First-principles data

SrWO4(001) on tetragonal HfO2(001) by r2SCAN+rVV10 -> work of separation per unit area 1.37 J m⁻², shortest distance across the interface 2.06 Å, dipole-induced potential shift at the interface -1.27 eV
Sr2CaP4 in Fdd2 by r2SCAN+rVV10 (remark: without LO-TO splitting) -> highest optical phonon frequency at Γ 407 cm⁻¹